Task: estimate the r2SCAN meta-GGA result for TlHCO2 (space group Pnna).
Answer: F_vib including zero-point energy at 50 K 123 meV atom⁻¹, F_vib including zero-point energy at 100 K 118 meV atom⁻¹, F_vib including zero-point energy at 200 K 100 meV atom⁻¹, F_vib including zero-point energy at 298 K 74 meV atom⁻¹, F_vib including zero-point energy at 600 K -35 meV atom⁻¹ and F_vib including zero-point energy at 1000 K -225 meV atom⁻¹